DFT results

In2Ga6AsPSb6 [Imm2] by hybrid DFT (HSE06) → volume of the unit cell 908.3 Å³, number of formula units Z 2, volume per atom 28.39 Å³
Pd₂₀ZnCd₃ [I4/mmm, #139] by DFT (r2SCAN) → volume of the conventional unit cell 739.7 Å³, number of atoms in the cell 48
Ni₃AgCuIn₃ [Pmm2, #25] by DFT (PBEsol) → cell volume V (8 atoms) 123.2 Å³
Rb₂IrO₂F₄ [C2/m, #12] by DFT (r2SCAN) → unit cell volume 295.2 Å³, number of atoms in the cell 18
CaCuAs [P6₃/mmc, #194] by AM05 → cell volume (Z = 2) 117.8 Å³, volume per atom 19.63 Å³
Ag3VS2Se2 [Cmm2] by DFT (r2SCAN) → volume of the conventional unit cell (Z = 2) 446.0 Å³
YAl₃O₆ [R3, #146] by AM05 → unit cell volume (hexagonal axes, 30 atoms) 289.7 Å³
Fe₂Ni₅Al [I4/mmm, #139] by DFT (r2SCAN) → volume of the conventional unit cell 177.3 Å³, number of atoms in the cell 16
K₅V₁₀O₂₇F [Pm, #6] by DFT (r2SCAN) → cell volume V (Z = 1) 664.4 Å³
GaSbO₄ [Pnc2, #30] by SevenNet-l3i5 (machine-learned potential) → unit cell volume 132.3 Å³, number of formula units Z 2, volume per atom 11.02 Å³
Hg₆SeTe₅ [P3m1, #156] by DFT (PBEsol) (remark: doubtful) → cell volume V 403.1 Å³, number of atoms in the cell 12, volume per atom 33.59 Å³
Ge₅Si₃ [Cm, #8] by HSEsol → unit cell volume 340.7 Å³, number of formula units Z 2